{"formula": "monoclinic zirconium(IV) oxide", "sg": "P2_1/c, no. 14", "case": "pair made of substitutional Ga on the Zr site and substitutional Sr on the Zr site (Ga_{Zr}–Sr_{Zr})", "xc": "HSE", "remark": "shallow levels aren't counted", "lowest stable charge [e]": -3}
{"formula": "wurtzite gallium mononitride", "case": "pair made of substitutional Li on the Ga site and substitutional Mg on the Ga site (Li_{Ga}–Mg_{Ga})", "xc": "HSE", "remark": "shallow levels aren't counted", "lowest stable charge [e]": -3}
{"formula": "rutile tin(IV) oxide", "case": "pair made of substitutional N on the O site and substitutional Ta on the Sn site (N_{O}–Ta_{Sn})", "xc": "HSE", "remark": "shallow levels aren't counted", "lowest stable charge [e]": 0}
{"formula": "α-quartz silicon(IV) oxide", "sg": "P3_221, no. 154", "case": "substitutional Mg on the Si site (Mg_{Si})", "xc": "HSE", "remark": "shallow levels aren't counted", "lowest stable charge [e]": -2}
{"formula": "wurtzite aluminium nitride", "case": "pair made of substitutional Be on the Al site and substitutional Be on the Al site (Be_{Al}–Be_{Al})", "xc": "HSE", "remark": "shallow levels aren't counted", "lowest stable charge [e]": -2}
{"formula": "cubic carbon (C)", "sg": "Fd-3m, no. 227", "case": "pair made of a Si substitutional and a Sn substitutional (Si_{C}–Sn_{C})", "xc": "HSE", "remark": "Si_C–Sn_C(-2) may not be converged; shallow levels aren't counted", "lowest stable charge [e]": -2}
{"formula": "4H-carborundum", "case": "pair made of substitutional Be on the Si site and substitutional Mg on the Si site (Be_{Si}–Mg_{Si})", "xc": "HSE", "remark": "Be_Si–Mg_Si(-4) may not be converged; shallow levels aren't counted", "lowest stable charge [e]": -4}
{"formula": "elemental silicon-I", "case": "pair made of a Bi substitutional and Cl at an interstitial site (Bi_{Si}–Cl_{i})", "xc": "HSE", "remark": "shallow levels aren't counted", "lowest stable charge [e]": 0}